r²SCAN+rVV10 gives tetragonal AgBa2IO6 in #87 a net moment per formula unit of 0.00 μB.
LDA gives KCrS2 in P-3m1 (remark: another spin order may be lower) a net moment per formula unit of 3.0 μB.
LDA predicts that monoclinic Mn3ZnF8 in #10 (remark: another spin order may be lower) has a net moment per formula unit of 15.0 μB.
r²SCAN+rVV10 predicts that Lu3As2Se in I4/mmm has a net moment per formula unit of 0.00 μB.
r²SCAN predicts that Ca16Y31AlO64 in R-3m has a net moment per formula unit of 0.00 μB.
r²SCAN+D4 gives TiTaTe4 in P2/m a net moment per formula unit of 0.00 μB.
r²SCAN+rVV10 gives trigonal Cr2Se3S in #156 a net moment per formula unit of 0.00 μB.
GGA-PBE gives tetragonal LaTiNb8 in #129 a net moment per formula unit of 0.00 μB.
r²SCAN+U predicts that triclinic FeTi(PO4)2 in #1 has a net moment per formula unit of 0.00 μB.
r²SCAN gives tetragonal MnRh3P in #129 a net moment per formula unit of 0.00 μB.
r²SCAN predicts that tetragonal K2Li2PdH4 in #139 has a net moment per formula unit of 0.00 μB.
r²SCAN predicts that monoclinic La10Bi5I2 in #8 has a net moment per formula unit of 0.00 μB.
GGA-PBEsol predicts that Pt4Fe4Ga in I4/mmm (remark: another spin order may be lower) has a net moment per formula unit of 11.74 μB.
r²SCAN gives rhombohedral PaV3O6 in #146 a net moment per formula unit of 2.0 μB.
r²SCAN+U predicts that orthorhombic ZnV3O7 in #62 has a net moment per formula unit of 3.00 μB.
r²SCAN gives cubic Mg7SnTe8 in #216 a net moment per formula unit of 0.00 μB.